Q: What does r2SCAN+U give for Mn3(AsO4)2 [R-3m]?
A: The D_calc is 4.80 g cm⁻³.

In the lab, GaO(OH) (orthorhombic, Pnma) shows a density of 5.2 g/cm³.
Task: estimate the DFT-r2SCAN result for β-gallium oxide hydroxide.
Answer: D_calc 5.41 g cm⁻³ and cohesive energy Ec 4.42 eV atom⁻¹

Q: What does DFT-r2SCAN give for CsCl-type YCu?
A: The cell volume per atom is 20.8 A^3/atom.

Task: estimate the DFT-r2SCAN result for orthorhombic Sr2MgPd2 [Immm].
Answer: cell volume per atom 25.6 A^3/atom

Q: What does DFT-r2SCAN give for Rh6IrB3 [P63mc]?
A: The ΔHf is -0.24 eV atom⁻¹.

Q: What does DFT-PBEsol give for vacancy-ordered double perovskite cesium hexabromotellurate(IV)?
A: The lowest ω_opt(Γ) (< 0 if imaginary) is 28.63 cm⁻¹.

Q: What does SevenNet-l3i5+D3(BJ) (machine-learned potential) give for a free-standing 2D crystal of monoclinic Bi5SbTe9 [Cm] (1 monolayer)?
A: The cleavage energy is 0.45 J/m2.

Q: What does DFT-r2SCAN give for tetragonal KEu2Ta3O10 [P4/mmm] (remark: the magnetic order is undecided)?
A: The maximum magnetic moment on an individual atom is 6.67 Bohr magnetons, the spontaneous magnetization is 0.69 T, the magnitude of the spin polarisation of the Fermi-level density of states is 86 % and the magnetic energy difference ΔE = E_other − EFM (lowest-energy other order) is -1 meV per magnetic atom.